Computed values

According to r2SCAN, AgTi3S6 [#148] has a cell volume (hexagonal axes, Z = 3) of 588.0 Å³ and a volume per atom of 19.60 Å³.